First-principles data

With HSE06+SOC, we obtain for hole-type charge carriers in MgGa2Te4 in I-4 a maximum power factor divided by relaxation time at 300 K of 7.4 ×10¹⁰ W/(m K² s), a maximum power factor divided by relaxation time at 600 K of 20 ×10¹⁰ W/(m K² s) and a maximum power factor divided by relaxation time at 900 K of 35 ×10¹⁰ W/(m K² s).